We ran r2SCAN on GaNbO$_3$ (R$\bar{3}$) and found that its volume is 16.6 Å³ per atom.
When half-Heusler ZrCoSb (F$\bar{4}$3m) is calculated with AM05, the volume is 18.1 Å³ per atom.